| Crystal | Symmetry | Case | Method | Remark | Result |
|---|---|---|---|---|---|
| orthorhombic SrIrNi | Imma | [100] axis strained uniaxially by +1.6% | r²SCAN | - | volume 17.9 A^3/atom |
| tetragonal ScRhCu2 | P4/mmm | - | TM | doubtful | avg. Fermi velocity vF 4.699 10⁵ m/s |
| MgCd3Zn2S6 | P31m | - | vdW-DF-cx | - | me* 0.16 m0 |
| triclinic Na5H7Se4O18 | P-1 | - | r²SCAN | - | elastic stiffness C44 16.0 GPa; elastic stiffness C55 20.5 GPa; elastic stiffness C66 15.0 GPa; elastic stiffness C14 0.7 GPa; elastic stiffness C15 2.0 GPa; elastic stiffness C16 -1.1 GPa |